Calculated properties

Calculations on Sr2(HF2)(PF6)F2 (space group P-1) with HSE06 yield a calculated band gap of 8.9 eV.
Calculations on WCo3Ni4 (space group I4/mmm, No. 139) with r²SCAN yield a number of 5d electrons per tungsten atom in filled states of 5.1, a tungsten 5d band centre (filled states only, Fermi level at zero) of -3.87 eV, a number of 3d electrons per cobalt atom in filled states of 7.7, a cobalt 3d band centre (filled states only, Fermi level at zero) of -2.78 eV, a number of 3d electrons per nickel atom in filled states of 8.8 and a nickel 3d band centre (filled states only, Fermi level at zero) of -2.48 eV.
Calculations on Au5In4Sn (space group I4/m, No. 87) with r²SCAN yield a number of 5s electrons per tin atom in filled states of 1.7, a tin 5s band centre (filled states only, Fermi level at zero) of -7.00 eV, a number of 5p electrons per tin atom in filled states of 2.5 and a tin 5p band centre (filled states only, Fermi level at zero) of -3.47 eV.
Calculations on C6H8Al2O4 (space group P-1, No. 2) (under an applied pressure of 1.5 GPa) with PET-OMat-S+D3(BJ) (machine-learned potential) yield a cell volume per atom of 9 Å³/atom.
With r2SCAN+rVV10, we obtain for orthorhombic AlGaN2(010) deposited on tetragonal tungsten disilicide (001) (remark: an idealized interface; this method failed its lab check) an ion-relaxed inverse interfacial capacitance C_i⁻¹ of 0.4 m²/F and a static EOT adder with relaxed ions of 0.1 Å.
Calculations on Mg2Al3CrS8 (space group R-3m, No. 166) with HSE06 yield a calculated band gap of 2.6 eV.
Calculations on tetragonal thallium indium ditelluride (110) deposited on orthorhombic calcium hydride (001) with r2SCAN+rVV10 yield a work of separation of 0.46 J/m², a shortest nearest-neighbor distance across the interface of 2.47 Å and a potential step due to the interface dipole of 0.47 eV.
Calculations on Ca2O(SO4) (space group C2/m) with r²SCAN yield a calculated density of 2.93 g/cm3.
With r2SCAN+rVV10, we obtain for hexagonal GeSb4Te7 (space group P-3m1) a DOS(E_F) (with SOC) of 0.005 per eV per atom.
Calculations on LaBiSe3 (space group P21/m, No. 11) with r2SCAN+rVV10 yield a Pugh's ductility index (B/G) of 2.41, a longitudinal wave velocity of 3.60 km/s, a transverse wave speed c_T of 1.86 km/s, a mean acoustic wave velocity of 2.09 km/s, a Debye temp. of 202 K and a minimum lattice thermal conductivity of 0.43 W/m-K.
Calculations on Sr2Pd4In3Ge (space group P-4m2, No. 115) with r²SCAN yield a lightness (L*) of 87, an a* (CIELAB colour) of -2, a b* of 16 and a chroma in the CIE L*a*b* colour space of 16.
Calculations on Ra2Cd2P3 (space group C2/m) with r2SCAN+rVV10 yield a formation energy per atom of -0.8 eV/atom.